{"compound": "SbAs", "space_group": "Imm2", "method": "r²SCAN+rVV10", "unit-cell volume [Å³]": 102.6, "number of formula units Z": 2}
{"compound": "NaLiBa2H6", "space_group": "I4/mmm", "method": "PBE", "unit-cell volume [Å³]": 282.7, "number of atoms in the cell": 20}
{"compound": "KH", "space_group": "R3m", "method": "MS1", "unit-cell volume (hexagonal axes, Z = 6) [Å³]": 278.3}
{"compound": "CoNiGeSi", "space_group": "Pmmm, No. 47", "method": "MACE-MPA-0 (machine-learned potential)", "unit-cell volume [Å³]": 46.67, "number of atoms in the cell": 4}
{"compound": "Cd2TeCl2", "space_group": "P-3m1, No. 164", "method": "rev-vdW-DF2", "unit-cell volume (Z = 1) [Å³]": 132.6}
{"compound": "CoNi3W8", "space_group": "Pm-3m, No. 221", "method": "PBE", "unit-cell volume (12 atoms) [Å³]": 191.2}
{"compound": "MgTiRuIr", "space_group": "F-43m, No. 216", "method": "r²SCAN+rVV10", "unit-cell volume (Z = 4) [Å³]": 231.4}
{"compound": "Mn2O3", "space_group": "R-3", "method": "r2SCAN", "unit-cell volume (hexagonal axes) [Å³]": 303.6, "number of formula units Z": 6}
{"compound": "WVC2", "space_group": "P-6", "method": "PBEsol", "unit-cell volume (12 atoms) [Å³]": 125.1}
{"compound": "CsPdCl3", "space_group": "Ibam, No. 72", "method": "PET-OMAD-S (machine-learned potential)", "unit-cell volume (Z = 8) [Å³]": 1238, "volume per atom [Å³]": 30.95}
{"compound": "zinc-blende SnGe", "method": "PET-OMAD-S (machine-learned potential)", "unit-cell volume (8 atoms) [Å³]": 228.1}
{"compound": "NiV2Te4", "space_group": "C2/m, No. 12", "method": "MACE-MPA-0 (machine-learned potential)", "unit-cell volume [Å³]": 311.8, "number of formula units Z": 2}
{"compound": "VRu4Ge3", "space_group": "I4/mmm, No. 139", "method": "PET-OMat-S (machine-learned potential)", "unit-cell volume [Å³]": 221.9, "number of atoms in the cell": 16, "volume per atom [Å³]": 13.87}
{"compound": "HfRuP", "space_group": "P-62m", "method": "r2SCAN", "unit-cell volume [Å³]": 134.0, "number of formula units Z": 3}
{"compound": "Cs3CdBr4Cl", "space_group": "I4/mcm, No. 140", "method": "r²SCAN+rVV10", "unit-cell volume (Z = 4) [Å³]": 1368, "volume per atom [Å³]": 38.00}
{"compound": "K2Na2BaSb2", "space_group": "R-3m, No. 166", "method": "r²SCAN+rVV10", "unit-cell volume (hexagonal axes, Z = 3) [Å³]": 738.6}